Simulation summary

[r2SCAN meta-GGA] Ta8Ru (I4/mmm): DOS near EF (about ±0.2 eV) = 0.915 states/eV per atom